Computed values

Crystal	Space group	Method	Result
CuFeAlS4 (copper iron aluminum sulfide)	P4_122	r2SCAN meta-GGA	occupied S 3p band centre relative to E_F -3.82 eV
Ba5LaTe6	C2/m	r2SCAN+rVV10	occupied Te 5s band centre relative to E_F -11.63 eV; occupation n_5p per Te atom 5.2; occupied Te 5p band centre relative to E_F -3.33 eV
Ba2CuZrTe5	Cmc21	r2SCAN+rVV10	occupied Te 5s band centre relative to E_F -10.50 eV; occupation n_5p per Te atom 4.9; occupied Te 5p band centre relative to E_F -2.05 eV
Y6As3PSe2	C2/m	r2SCAN meta-GGA	occupied P 3p band centre relative to E_F -3.19 eV; occupation n_4p per Se atom 4.7; occupied Se 4p band centre relative to E_F -4.81 eV